Experimentally, BiCuTe2 (phase not stated) has a standard entropy of 200 J/(mol K) (298 K, EMF). Within r2SCAN+rVV10, harmonic, BiCuTe2 [P3m1] is found to have a band-edge frequency ratio f_upper/f_lower of the first phononic bandgap calculated with r2SCAN (1 if no gap exists) of 1, a zero-point energy EZP from r2SCAN phonons of 17.8 meV/atom and a DFT (r2SCAN) vibrational entropy at T = 298 K of 190.0 J/(mol K). Within r2SCAN+rVV10, WO(P₂O₇) [#12] is found to have a CV at 50 K of 26 J/(mol K), a CV at 100 K of 70 J/(mol K), a CV at 200 K of 134 J/(mol K), a CV at 298 K of 174 J/(mol K), a CV at 600 K of 233 J/(mol K) and a CV at 1000 K of 257 J/(mol K). Zn3BeS4 [I-42m] was studied in r2SCAN, where its CV at 50 K equals 36.8 J/(mol K), its CV at 100 K equals 86.4 J/(mol K), its CV at 200 K equals 147.2 J/(mol K), its CV at 298 K equals 172.0 J/(mol K), its CV at 600 K equals 192.0 J/(mol K) and its CV at 1000 K equals 196.8 J/(mol K). LaScPt₂Ge₂ [#164] was studied in r2SCAN, where its E_above_hull equals 0.0 meV/atom, its atomization energy per atom equals 5.71 eV atom⁻¹, its electronic density of states at the Fermi level N(EF) equals 0.32 per eV per atom, its γ_band equals 4.56 mJ/(mol K²), its calculated density equals 10 g cm⁻³ and its formation energy with SOC equals -1.185 eV atom⁻¹. LuFeBr [P-3m1] was studied in r2SCAN+rVV10, where its E_above_hull equals 42 meV/atom, its atomization energy per atom equals 4.57 eV atom⁻¹, its electronic density of states at the Fermi level N(EF) equals 0.37 per eV per atom, its γ_band equals 2.58 mJ/(mol K²) and its calculated density equals 7.68 g cm⁻³. Within r2SCAN, W₃FeB₃ [#63] is found to have an E_above_hull of 5 meV/atom, an atomization energy per atom of 7.11 eV atom⁻¹, an electronic density of states at the Fermi level N(EF) of 0.37 per eV per atom, a γ_band of 6.02 mJ/(mol K²), a calculated density of 14.69 g cm⁻³ and a formation energy with SOC of -0.358 eV atom⁻¹. Within PBEsol+DMFT, TiPtS3Te [P3m1] is found to have a Sommerfeld coefficient of 4.806 mJ/(mol K²). Within r2SCAN, harmonic, at constant volume, NiGe₂ [#64] is found to have a harmonic heat capacity CV at 298 K (r2SCAN) of 70.8 J/(mol K).